{"compound": "half-Heusler MnPtSn", "space_group": "F-43m", "method": "r2SCAN", "unit cell volume (Z = 4) [Å³]": 239.3}
{"compound": "Co5Ni", "space_group": "#189", "method": "r2SCAN", "volume of the unit cell (Z = 1) [Å³]": 63.60, "volume per atom [Å³]": 10.60}
{"compound": "CdZnTe2", "space_group": "#115", "method": "Stillinger-Weber (force field)", "cell volume [Å³]": 124.2, "number of formula units Z": 1}
{"compound": "Sr3Cu2Zn4", "space_group": "#12", "method": "r2SCAN", "unit cell volume (18 atoms) [Å³]": 426.4, "volume per atom [Å³]": 23.69}